Computed values

Q: What does r²SCAN-L give for Sc3Ir2Zn in P4/mmm?
A: The conventional cell volume (Z = 1) is 103.6 Å³.

Task: estimate the DFT-LDA result for Pd5PbAs in P4/mmm.
Answer: volume of the conventional unit cell (7 atoms) 111.7 Å³

Task: estimate the GGA-PBEsol result for K2SbBr5 in C2.
Answer: cell volume V (Z = 2) 662.5 Å³ and volume per atom 41.41 Å³

Task: estimate the r²SCAN+rVV10 result for LaSbTe in P4/nmm.
Answer: cell volume V 186.6 Å³ and number of atoms in the cell 6

Task: estimate the r²SCAN+rVV10+SOC result for CdMg3O4 in R-3m.
Answer: unit cell volume (hexagonal axes) 243.6 Å³, number of formula units Z 3 and volume per atom 10.15 Å³

Task: estimate the PET-OMat-S (machine-learned potential) result for copper gallium ditelluride in P3m1.
Answer: cell volume (Z = 1) 113.7 Å³

Task: estimate the r²SCAN+D3(BJ) result for ordered Sn0.75Ge0.25SeS in P1.
Answer: conventional cell volume 346.2 Å³ and number of atoms in the cell 12

Task: estimate the r2SCAN meta-GGA result for Cs2HfO2(O2) in C2/c.
Answer: unit cell volume (Z = 4) 557.5 Å³

Task: estimate the rVV10 result for As2OS2 in P1.
Answer: unit-cell volume 211.2 Å³ and number of atoms in the cell 10

Q: What does r²SCAN+D4 give for LiWSbO6 in Pbcn?
A: The unit-cell volume (36 atoms) is 394.6 Å³.

Task: estimate the PET-MAD-S 1.6+D3(BJ) (machine-learned potential) result for Cu2TeI6 in R-3.
Answer: unit cell volume (hexagonal axes, Z = 3) 929.4 Å³

Q: What does r2SCAN meta-GGA give for IrAl4 in R-3m?
A: The volume of the conventional unit cell (hexagonal axes, 15 atoms) is 229.1 Å³ and the volume per atom is 15.27 Å³.

Task: estimate the r2SCAN meta-GGA result for Ca3La6BC2Ge3 in C2/m.
Answer: volume of the conventional unit cell (Z = 2) 796.8 Å³

Q: What does r2SCAN meta-GGA give for Mn2RhAu in Pmmm?
A: The unit cell volume (Z = 1) is 59.76 Å³.

Q: What does GGA-PBE give for 4H hexagonal metallic silver?
A: The cell volume is 71.45 Å³, the number of atoms in the cell is 4 and the volume per atom is 17.86 Å³.

Task: estimate the GGA-PBEsol result for CsRbBi2S4 in C2.
Answer: cell volume V 553.2 Å³, number of formula units Z 2 and volume per atom 34.57 Å³

Q: What does GGA-PBEsol give for AlCo in C2/m?
A: The unit-cell volume (20 atoms) is 248.9 Å³.

Q: What does r2SCAN meta-GGA give for Cu2CaGeTe4 in I-42m?
A: The unit-cell volume (Z = 2) is 485.7 Å³.

Q: What does r2SCAN meta-GGA give for cotunnite HfO2 in Pnma?
A: The unit cell volume is 117.2 Å³ and the number of formula units Z is 4.

Q: What does r2SCAN meta-GGA give for HfZn in Pm-3m?
A: The volume of the conventional unit cell (Z = 1) is 35.26 Å³.

Q: What does r2SCAN meta-GGA give for GeSiCSn in P3m1?
A: The unit cell volume (Z = 1) is 73.89 Å³.

Task: estimate the MACE-MPA-0 (machine-learned potential) result for V2MnOs in P4/mmm.
Answer: unit cell volume 51.25 Å³, number of atoms in the cell 4 and volume per atom 12.81 Å³

Q: What does GGA-PBE give for SnGeSi8C10 in C222?
A: The volume of the conventional unit cell (40 atoms) is 446.8 Å³ and the volume per atom is 11.17 Å³.

Q: What does N12 give for V3CAs in Cmcm?
A: The conventional cell volume is 228.8 Å³ and the number of atoms in the cell is 20.

Task: estimate the GGA-PBEsol result for Sr2MgIn2 in P4/mbm.
Answer: unit cell volume 321.9 Å³, number of atoms in the cell 10 and volume per atom 32.19 Å³

Q: What does HSE06 hybrid DFT give for Y4PtGa3 in Imm2?
A: The conventional cell volume (16 atoms) is 377.1 Å³.

Task: estimate the HSE06 hybrid DFT result for CsAg2PO4 in I-42m.
Answer: volume of the unit cell (Z = 2) 258.4 Å³

Q: What does GGA-PBEsol give for Mn2FeCoAs8 in C2/m?
A: The cell volume is 360.2 Å³ and the number of formula units Z is 2.

Q: What does r2SCAN meta-GGA give for Sc2PAs in R-3m?
A: The volume of the conventional unit cell (hexagonal axes) is 235.6 Å³ and the number of formula units Z is 3.

Q: What does PBEsol+D3(BJ) give for KNa2BiO4 in I-42m?
A: The cell volume V (16 atoms) is 256.0 Å³ and the volume per atom is 16.00 Å³.

Q: What does r²SCAN+D3(BJ) give for CaAu2GeS2Se2 in C2?
A: The volume of the unit cell (Z = 2) is 391.9 Å³.

Q: What does DFT-LDA give for mercury(II) selenide in P3_221?
A: The cell volume V is 144.7 Å³, the number of formula units Z is 3 and the volume per atom is 24.11 Å³.